DFT results

CaCdMnF6 (space group P42nm); r2SCAN+U; Nv at room temperature 1.4e+21 cm^-3; valence-band separation Ev1 − Ev2 within the VBM spin channel 0.00 eV; energy spacing ΔE between the α- and β-spin valence-band tops 2.54 eV
CrWO4 (space group P21/c); r2SCAN+U; Nv at room temperature 2.1e+20 cm^-3; valence-band separation Ev1 − Ev2 within the VBM spin channel 0.00 eV; energy spacing ΔE between the α- and β-spin valence-band tops 1.57 eV